Calculated properties

compound & space group & method & result \\
\hline
orthorhombic Ge$_{3}$AsTe$_{4}$ & Imm2, #44 & r2SCAN+rVV10 & unscreened plasma energy of free electrons 4.73 eV; least unscreened plasma energy over polarisations 4.53 eV; lowest plasmon 5.80 eV; plasmonic quality −ε1/ε2 at 633 nm 0.70; sunlight absorbed by an opaque piece 23 %; daylight through a 10 nm film 11 % \\
PrNiIn4 & Cmcm & DFT-r2SCAN & unscreened plasma energy of free electrons 4.13 eV; least unscreened plasma energy over polarisations 3.18 eV; lowest plasmon 12.14 eV; plasmonic quality −ε1/ε2 at 633 nm 0.09; sunlight absorbed by an opaque piece 36 %; daylight through a 10 nm film 17 % \\
orthorhombic CaZn$_{3}$ & Cmcm, #63 & DFT-r2SCAN & unscreened plasma energy of free electrons 5.43 eV; least unscreened plasma energy over polarisations 4.53 eV; lowest plasmon 11.22 eV; plasmonic quality −ε1/ε2 at 633 nm 0.34; sunlight absorbed by an opaque piece 33 %; daylight through a 10 nm film 23 % \\
hexagonal Ta$_{4}$SnC$_{2}$As & P$\bar{6}$m2, #187 & DFT-r2SCAN & unscreened plasma energy of free electrons 4.95 eV; least unscreened plasma energy over polarisations 3.72 eV; lowest plasmon 21.34 eV; plasmonic quality −ε1/ε2 at 633 nm 0.01; sunlight absorbed by an opaque piece 41 %; daylight through a 10 nm film 24 % \\
La2CoGaSb & P4/mmm & r2SCAN+rVV10 & unscreened plasma energy of free electrons 3.73 eV; least unscreened plasma energy over polarisations 3.53 eV; lowest plasmon 13.12 eV; sunlight absorbed by an opaque piece 51 %; daylight through a 10 nm film 26 %; width of hyperbolic range 0.00 eV \\
monoclinic Mg$_{4}$Ni$_{2}$Ga$_{3}$ & C2/m, #12 & DFT-r2SCAN & unscreened plasma energy of free electrons 4.89 eV; least unscreened plasma energy over polarisations 4.03 eV; lowest plasmon 14.07 eV; plasmonic quality −ε1/ε2 at 633 nm 0.42; sunlight absorbed by an opaque piece 36 %; daylight through a 10 nm film 26 % \\
tetragonal LaCu$_{2}$GaAl & I$\bar{4}$m2, #119 & DFT-r2SCAN & unscreened plasma energy of free electrons 5.25 eV; least unscreened plasma energy over polarisations 4.15 eV; lowest plasmon 13.26 eV; plasmonic quality −ε1/ε2 at 633 nm 0.24; sunlight absorbed by an opaque piece 38 %; daylight through a 10 nm film 30 % \\
monoclinic BaCaPd & P2$_{1}$/m, #11 & DFT-r2SCAN & unscreened plasma energy of free electrons 2.09 eV; least unscreened plasma energy over polarisations 1.61 eV; lowest plasmon 8.41 eV; plasmonic quality −ε1/ε2 at 633 nm 0.36; sunlight absorbed by an opaque piece 44 %; daylight through a 10 nm film 45 % \\
monoclinic Sc$_{3}$Rh$_{7}$P$_{4}$ & C2/m, #12 & DFT-r2SCAN & unscreened plasma energy of free electrons 2.90 eV; least unscreened plasma energy over polarisations 2.39 eV; lowest plasmon 21.10 eV; sunlight absorbed by an opaque piece 46 %; daylight through a 10 nm film 21 %; width of hyperbolic range 0.00 eV \\
Mg3AuGa & C2/m & DFT-r2SCAN & unscreened plasma energy of free electrons 6.07 eV; least unscreened plasma energy over polarisations 4.54 eV; lowest plasmon 11.39 eV; plasmonic quality −ε1/ε2 at 633 nm 0.58; sunlight absorbed by an opaque piece 23 %; daylight through a 10 nm film 18 % \\
orthorhombic HfZrAg$_{6}$ & Pmm2, #25 & DFT-r2SCAN & unscreened plasma energy of free electrons 3.90 eV; least unscreened plasma energy over polarisations 3.31 eV; lowest plasmon 10.43 eV; plasmonic quality −ε1/ε2 at 633 nm 0.01; sunlight absorbed by an opaque piece 43 %; daylight through a 10 nm film 28 % \\
monoclinic Sc$_{2}$Pt$_{2}$Sn & C2/c, #15 & DFT-r2SCAN & unscreened plasma energy of free electrons 2.80 eV; least unscreened plasma energy over polarisations 1.94 eV; lowest plasmon 12.56 eV; sunlight absorbed by an opaque piece 45 %; daylight through a 10 nm film 28 %; width of hyperbolic range 0.00 eV \\
orthorhombic Ca$_{2}$Pt$_{2}$In & Immm, #71 & DFT-r2SCAN & unscreened plasma energy of free electrons 4.91 eV; least unscreened plasma energy over polarisations 3.69 eV; lowest plasmon 11.32 eV; plasmonic quality −ε1/ε2 at 633 nm 0.07; sunlight absorbed by an opaque piece 42 %; daylight through a 10 nm film 38 % \\
ZrCuAl & Imm2 & DFT-r2SCAN & unscreened plasma energy of free electrons 3.63 eV; least unscreened plasma energy over polarisations 2.93 eV; lowest plasmon 15.33 eV; sunlight absorbed by an opaque piece 47 %; daylight through a 10 nm film 31 %; width of hyperbolic range 0.00 eV \\
tetragonal Y$_{4}$PTe$_{3}$ & I4/mmm, #139 & r2SCAN+rVV10 & unscreened plasma energy of free electrons 4.40 eV; least unscreened plasma energy over polarisations 2.42 eV; lowest plasmon 1.86 eV; width of clear window above plasmon 0.00 eV; sunlight absorbed by an opaque piece 51 %; daylight through a 10 nm film 76 % \\
tetragonal Y$_{2}$Ir$_{5}$GaB$_{2}$ & P4/mbm, #127 & DFT-r2SCAN & unscreened plasma energy of free electrons 2.21 eV; least unscreened plasma energy over polarisations 1.81 eV; lowest plasmon 19.62 eV; sunlight absorbed by an opaque piece 49 %; daylight through a 10 nm film 21 %; width of hyperbolic range 0.00 eV \\
tetragonal LaRh$_{2}$PdB & P4/mmm, #123 & DFT-r2SCAN & unscreened plasma energy of free electrons 2.79 eV; least unscreened plasma energy over polarisations 2.35 eV; lowest plasmon 13.14 eV; sunlight absorbed by an opaque piece 49 %; daylight through a 10 nm film 17 %; width of hyperbolic range 0.00 eV \\
orthorhombic RhZn$_{5}$ & Cmmm, #65 & DFT-r2SCAN & unscreened plasma energy of free electrons 6.79 eV; least unscreened plasma energy over polarisations 5.87 eV; lowest plasmon 14.13 eV; plasmonic quality −ε1/ε2 at 633 nm 0.24; sunlight absorbed by an opaque piece 33 %; daylight through a 10 nm film 28 % \\
monoclinic Sr$_{3}$Cu$_{2}$Zn$_{4}$ & C2/m, #12 & DFT-r2SCAN & unscreened plasma energy of free electrons 3.87 eV; least unscreened plasma energy over polarisations 2.68 eV; lowest plasmon 10.34 eV; plasmonic quality −ε1/ε2 at 633 nm 0.95; sunlight absorbed by an opaque piece 31 %; daylight through a 10 nm film 38 % \\
Y2VMoSi2C & Cm & DFT-r2SCAN & unscreened plasma energy of free electrons 2.48 eV; least unscreened plasma energy over polarisations 2.26 eV; lowest plasmon 17.01 eV; sunlight absorbed by an opaque piece 50 %; daylight through a 10 nm film 24 %; width of hyperbolic range 0.00 eV \\
SrNi2Sb2 & I4/mmm & DFT-r2SCAN & unscreened plasma energy of free electrons 4.65 eV; least unscreened plasma energy over polarisations 4.36 eV; lowest plasmon 2.42 eV; width of clear window above plasmon 0.00 eV; plasmonic quality −ε1/ε2 at 633 nm 0.18; sunlight absorbed by an opaque piece 48 % \\
orthorhombic Ag$_{5}$Au$_{2}$Al & Pbam, #55 & DFT-r2SCAN & unscreened plasma energy of free electrons 6.93 eV; least unscreened plasma energy over polarisations 6.44 eV; plasmonic quality −ε1/ε2 at 633 nm 2.0; sunlight absorbed by an opaque piece 16 %; daylight through a 10 nm film 38 %; width of hyperbolic range 0.00 eV \\
tetragonal Hf$_{2}$TiAgN & P4/mmm, #123 & DFT-r2SCAN & unscreened plasma energy of free electrons 3.16 eV; lowest plasmon 13.08 eV; sunlight absorbed by an opaque piece 49 %; daylight through a 10 nm film 25 %; mean interband ε2 from 800 to 2500 nm 21 \\
monoclinic KRh$_{2}$Se$_{4}$ & P2/m, #10 & r2SCAN+rVV10 & unscreened plasma energy of free electrons 1.48 eV; least unscreened plasma energy over polarisations 0.83 eV; lowest plasmon 5.14 eV; sunlight absorbed by an opaque piece 65 %; daylight through a 10 nm film 35 %; width of hyperbolic range 0.00 eV \\
monoclinic Zr$_{2}$RuIn & P2/m, #10 & DFT-r2SCAN & unscreened plasma energy of free electrons 3.35 eV; least unscreened plasma energy over polarisations 2.82 eV; lowest plasmon 12.55 eV; sunlight absorbed by an opaque piece 43 %; daylight through a 10 nm film 18 %; width of hyperbolic range 0.00 eV \\
rhombohedral Zr$_{5}$Sn$_{2}$C$_{3}$ & R$\bar{3}$m, #166 & DFT-r2SCAN & unscreened plasma energy of free electrons 4.36 eV; least unscreened plasma energy over polarisations 2.75 eV; lowest plasmon 16.64 eV; sunlight absorbed by an opaque piece 46 %; daylight through a 10 nm film 26 %; width of hyperbolic range 0.00 eV \\
tetragonal YZrP$_{2}$ & P4/mmm, #123 & DFT-r2SCAN & unscreened plasma energy of free electrons 5.16 eV; least unscreened plasma energy over polarisations 5.03 eV; lowest plasmon 17.52 eV; sunlight absorbed by an opaque piece 54 %; daylight through a 10 nm film 45 %; width of hyperbolic range 0.00 eV \\
tetragonal YPd$_{5}$P & P4/mmm, #123 & DFT-r2SCAN & unscreened plasma energy of free electrons 3.30 eV; least unscreened plasma energy over polarisations 3.22 eV; sunlight absorbed by an opaque piece 45 %; daylight through a 10 nm film 19 %; width of hyperbolic range 0.00 eV; mean interband ε2 from 800 to 2500 nm 22 \\
tetragonal La$_{6}$InSn & P4/mmm, #123 & DFT-r2SCAN & unscreened plasma energy of free electrons 3.46 eV; lowest plasmon 9.69 eV; plasmonic quality −ε1/ε2 at 633 nm 0.46; sunlight absorbed by an opaque piece 36 %; daylight through a 10 nm film 24 %; width of hyperbolic range 0.00 eV \\
trigonal La$_{3}$PS$_{2}$ & P$\bar{3}$m1, #164 & r2SCAN+rVV10 & unscreened plasma energy of free electrons 4.53 eV; lowest plasmon 1.78 eV; width of clear window above plasmon 0.05 eV; sunlight absorbed by an opaque piece 50 %; daylight through a 10 nm film 76 %; width of hyperbolic range 0.00 eV \\
hexagonal MgHf$_{2}$Zn$_{6}$ & P6/mmm, #191 & DFT-r2SCAN & unscreened plasma energy of free electrons 4.08 eV; least unscreened plasma energy over polarisations 3.45 eV; lowest plasmon 14.96 eV; plasmonic quality −ε1/ε2 at 633 nm 0.12; sunlight absorbed by an opaque piece 39 %; daylight through a 10 nm film 24 % \\
tetragonal Sr$_{3}$Au$_{2}$ & P4/mbm, #127 & DFT-r2SCAN & unscreened plasma energy of free electrons 2.60 eV; least unscreened plasma energy over polarisations 2.51 eV; plasmonic quality −ε1/ε2 at 633 nm 1.2; sunlight absorbed by an opaque piece 36 %; daylight through a 10 nm film 50 % \\